{"compound": "Mo₂Sn₃Sb", "space_group": "Fmm2", "method": "LDA", "volume of the conventional unit cell [Å³]": 484.4, "number of atoms in the cell": 24}
{"compound": "IrInO₄", "space_group": "P2₁/c", "method": "HISS", "volume of the conventional unit cell [Å³]": 136.9, "number of formula units Z": 2}
{"compound": "ZrSn₂S₅Se", "space_group": "Cm", "method": "LDA", "volume of the conventional unit cell [Å³]": 399.5, "number of atoms in the cell": 18}
{"compound": "Fr₆Be₈O₁₁", "space_group": "P1̄", "method": "r2SCAN", "volume of the conventional unit cell [Å³]": 432.7, "number of atoms in the cell": 25}
{"compound": "Zr₃ScPt₄Pd₈", "space_group": "I4/mmm", "method": "PBEsol", "volume of the conventional unit cell (Z = 2) [Å³]": 500.0}
{"compound": "Zr₃Ni₄Si₃Ge", "space_group": "Imm2", "method": "PBEsol", "volume of the conventional unit cell [Å³]": 311.0, "number of formula units Z": 2}
{"compound": "cubic perovskite barium ruthenate", "space_group": "Pm3̄m", "method": "PBE", "volume of the conventional unit cell (Z = 1) [Å³]": 66.58}
{"compound": "Sc₂Zn₃Al", "space_group": "P6₃/mmc", "method": "PBEsol", "volume of the conventional unit cell (12 atoms) [Å³]": 198.1}
{"compound": "Fe₃Co₃Ni₄", "space_group": "P3m1", "method": "EAM (force field)", "volume of the conventional unit cell [Å³]": 112.2, "number of atoms in the cell": 10}
{"compound": "Rb₃NbSeSTe₂", "space_group": "Cm", "method": "LDA", "volume of the conventional unit cell [Å³]": 566.1, "number of atoms in the cell": 16}
{"compound": "Si2Ge2C", "space_group": "Cm", "method": "PBE", "volume of the conventional unit cell [Å³]": 342.2, "number of formula units Z": 4}
{"compound": "SrCdO2", "space_group": "P3121", "method": "WC", "volume of the conventional unit cell (12 atoms) [Å³]": 213.6}
{"compound": "SrCu₃Ge₂", "space_group": "C2/m", "method": "PBEsol", "volume of the conventional unit cell [Å³]": 413.6, "number of atoms in the cell": 24}
{"compound": "SrMg₃Rh", "space_group": "P2₁/m", "method": "r2SCAN", "volume of the conventional unit cell [Å³]": 244.6, "number of atoms in the cell": 10}
{"compound": "V2IrCu", "space_group": "P4/mmm", "method": "LDA", "volume of the conventional unit cell [Å³]": 50.87, "number of atoms in the cell": 4}
{"compound": "Ni₆Al₅Pb", "space_group": "Cmmm", "method": "r2SCAN+rVV10", "volume of the conventional unit cell (24 atoms) [Å³]": 301.3}
{"compound": "ScHf₅", "space_group": "P6̄2m", "method": "SevenNet-l3i5 (machine-learned potential)", "volume of the conventional unit cell (Z = 1) [Å³]": 136.2, "volume per atom [Å³]": 22.71}
{"compound": "Hf₃ZrN", "space_group": "Pm3̄m", "method": "TPSS", "volume of the conventional unit cell [Å³]": 90.73, "number of atoms in the cell": 5, "volume per atom [Å³]": 18.15}
{"compound": "Pd₂Au₈Ag", "space_group": "C2/m", "method": "r2SCAN", "volume of the conventional unit cell [Å³]": 374.4, "number of formula units Z": 2}
{"compound": "YIn₂Te", "space_group": "P4/mmm", "method": "r2SCAN+rVV10", "volume of the conventional unit cell (12 atoms) [Å³]": 338.8}
{"compound": "SnSi₃CGe₃", "space_group": "Pm", "method": "PBEsol", "volume of the conventional unit cell [Å³]": 159.7, "number of formula units Z": 1, "volume per atom [Å³]": 19.96}
{"compound": "GaSc3B2N6", "space_group": "Cm", "method": "PET-OMAD-S (machine-learned potential)", "volume of the conventional unit cell [Å³]": 268.2, "number of atoms in the cell": 24}
{"compound": "Li2SrMg5P2", "space_group": "P4/nmm", "method": "r2SCAN", "volume of the conventional unit cell [Å³]": 423.2, "number of formula units Z": 2}
{"compound": "PtNiAl₃", "space_group": "P3m1", "method": "r2SCAN", "volume of the conventional unit cell (Z = 1) [Å³]": 73.85}
{"compound": "Sr₂Sn", "space_group": "Pnma", "method": "r2SCAN", "volume of the conventional unit cell (12 atoms) [Å³]": 460.0, "volume per atom [Å³]": 38.33}
{"compound": "manganese sulfide (MnS)", "space_group": "Cmc2₁", "method": "PBEsol", "volume of the conventional unit cell [Å³]": 154.5, "number of formula units Z": 4}
{"compound": "FeB-type HfSi", "space_group": "Pnma", "method": "MS-PBEl", "volume of the conventional unit cell [Å³]": 135.2, "number of atoms in the cell": 8, "volume per atom [Å³]": 16.90}
{"compound": "NiAs-type magnesium telluride", "space_group": "P6₃/mmc", "method": "LDA", "volume of the conventional unit cell (4 atoms) [Å³]": 102.2}
{"compound": "Ru2GeSi", "space_group": "Fm-3m", "method": "r2SCAN", "volume of the conventional unit cell [Å³]": 208.0, "number of formula units Z": 4, "volume per atom [Å³]": 13.00}
{"compound": "PdCuAu₁₄", "space_group": "P4/mmm", "method": "r2SCAN", "volume of the conventional unit cell [Å³]": 272.6, "number of formula units Z": 1}
{"compound": "Cs₄NaInSn₃", "space_group": "Cc", "method": "r2SCAN", "volume of the conventional unit cell [Å³]": 1690, "number of formula units Z": 4}
{"compound": "Li₆O(O₂)₂", "space_group": "P3̄m1", "method": "r2SCAN", "volume of the conventional unit cell [Å³]": 93.06, "number of atoms in the cell": 11}